When AgCu3F9 (P2_1/m) is calculated with DFT (r2SCAN), the nearest-neighbour Cu–F distance is 1.85 Å and the nearest-neighbour Ag–F distance is 2.41 Å.
When AcO(NO3) (Pmmn) is calculated with DFT (r2SCAN), the nearest-neighbour N–O distance is 1.23 Å and the nearest-neighbour Ac–O distance is 2.49 Å.
When TiMn2Ga5 (I4/mmm) is calculated with DFT (r2SCAN), the nearest-neighbour Mn–Ga distance is 2.58 Å and the nearest-neighbour Ti–Ga distance is 2.74 Å.
We ran r2SCAN+rVV10 on C17H16Br2N2 (P-1) and found that its nearest-neighbour C–H distance is 1.08 Å, its C–C nearest-neighbor distance is 1.38 Å, its nearest-neighbour C–N distance is 1.42 Å and its nearest-neighbour C–Br distance is 1.91 Å.
When KCdSbBr6 (P312) is calculated with r2SCAN+rVV10, the nearest-neighbour Cd–Br distance is 2.78 Å, the nearest-neighbour Sb–Br distance is 2.82 Å and the nearest-neighbour K–Br distance is 3.23 Å.
We ran DFT (r2SCAN) on Co3Sn5Sb (P2/m) and found that its nearest-neighbour Co–Sb distance is 2.42 Å and its nearest-neighbour Co–Sn distance is 2.48 Å.
When ordered CsGdSe1.5S0.5 (P3m1) is calculated with r2SCAN+rVV10, the nearest-neighbour Gd–S distance is 2.82 Å, the nearest-neighbour Gd–Se distance is 2.90 Å, the nearest-neighbour Cs–S distance is 3.50 Å and the nearest-neighbour Cs–Se distance is 3.55 Å.
When Fe2RhPt6 (C2/m) is calculated with DFT (r2SCAN), the nearest-neighbour Fe–Pt distance is 2.63 Å and the nearest-neighbour Rh–Pt distance is 2.75 Å.
When La6Pt3Ge (P2_1/m) is calculated with DFT (r2SCAN), the nearest-neighbour La–Pt distance is 2.88 Å and the nearest-neighbour La–Ge distance is 3.16 Å.
We ran DFT (r2SCAN) on VCr5Ge2 (P-4m2) and found that its Cr–Cr nearest-neighbor distance is 2.27 Å, its nearest-neighbour V–Cr distance is 2.29 Å and its nearest-neighbour Cr–Ge distance is 2.55 Å.
We ran DFT (r2SCAN) on CaPt4Si2 (P4_2/mnm) and found that its nearest-neighbour Pt–Si distance is 2.46 Å and its nearest-neighbour Ca–Si distance is 2.97 Å.
We ran DFT (r2SCAN) on BaPr2In2O7 (P4_2/mnm) and found that its nearest-neighbour In–O distance is 2.11 Å, its nearest-neighbour Pr–O distance is 2.31 Å and its nearest-neighbour Ba–O distance is 2.76 Å.